{"formula": "N2Tm3", "sg": "P-3m1, trigonal", "xc": "r2SCAN+rVV10", "remark": "4f moments left out", "net magnetic moment [μB per formula unit]": 0.00}
{"formula": "HfZr2VTe8", "sg": "P3m1", "xc": "PBE", "remark": "another spin order may be lower", "net magnetic moment [μB per formula unit]": 1.33}